DFT results

Crystal, Symmetry, System, Method, Result
K2Li4BiAs, Pmm2, -, HSE06 hybrid DFT, Γ-point frequency of the computational cell's topmost phonon branch 429.8 cm⁻¹; ΔH_mix relative to KLi2Bi (Pmmn) and KLi2As (Pmmn) 11.86 meV/atom
Nb2MoO6, "P-31m, no. 162", "P-31m-ordered, unlike-pair fraction 33%", PET-OMAD-S (machine-learned potential), Γ-point frequency of the computational cell's topmost phonon branch 749.6 cm⁻¹; total energy with respect to the P-31m configuration with 67% unlike-atom pairs -100.7 meV/atom
MgGa2S3Te, P1, -, r2SCAN meta-GGA, Γ-point frequency of the computational cell's topmost phonon branch 352.7 cm⁻¹
Sr2CdSb2, "Cmc2_1, no. 36", -, DFT (PBEsol), Γ-point frequency of the computational cell's topmost phonon branch 154.1 cm⁻¹
AlGaN2, Cmmm, -, DFT-LDA, Γ-point frequency of the computational cell's topmost phonon branch 783.0 cm⁻¹; ΔH_mix relative to GaN (P42/mnm) and AlN (P42/mnm) 7.016 meV/atom
In3B2As5, "Imm2, no. 44", -, r2SCAN meta-GGA, Γ-point frequency of the computational cell's topmost phonon branch 586.9 cm⁻¹
MoFe2Si, "I4/mmm, no. 139", -, MACE-MPA-0 (machine-learned potential), Γ-point frequency of the computational cell's topmost phonon branch 318.6 cm⁻¹
Cd2HgSeS2, "Imm2, no. 44", -, SevenNet-0+D3(BJ) (machine-learned potential), Γ-point frequency of the computational cell's topmost phonon branch 273.4 cm⁻¹